| Crystal | Symmetry | Method | Remark | Total magnetic moment per formula unit [μB] |
|---|---|---|---|---|
| C14 Os₂Sc | - | r2SCAN+D4 | - | 0.00 |
| N₄Ti₃Zr | Cmmm | DFT (r2SCAN) | - | 0.00 |
| VSnS2Se2 | P-3m1 | HSEsol | another spin order may be lower | 1.00 |
| Co₂LaMg | Pmma | DFT-PBEsol | the magnetic order is undecided | 2.05 |
| CoGaSc₃ | Fmmm | DFT (r2SCAN) | - | 0.00 |
| GaIn₂O₅Tl | P6₃/mmc | DFT (r2SCAN) | - | 0.00 |
| B20 GeRu | - | r2SCANh | - | 0.00 |
| Ca₅O₁₅Sb₄ | P3̄c1 | hybrid DFT (HSE06) | - | 0.00 |
| MnN (manganese mononitride) | P6₃/mmc | DFT (r2SCAN) | - | 0.00 |
| CrF₆K₂Tl | Fm3̄m | DFT-PBE | another spin order may be lower | 3.0 |
| Al₂Te₃ (dialuminum tritelluride) | Cc | r2SCAN+rVV10 | - | 0.00 |
| Ag₂HgS₄Sn | I4̄2m | DFT (r2SCAN) | - | 0.00 |
| Co₄CuNi | P6̄ | DFT (r2SCAN) | - | 8.11 |
| GaTi₆Zn | Fm3̄m | DFT (r2SCAN) | - | 0.00 |
| Ruddlesden–Popper O₇Sr₃V₂ | I4/mmm | r2SCAN+U | the magnetic order is undecided | 0.00 |
| CdMnO2Cl | P21/m | r2SCAN+U | - | 0.00 |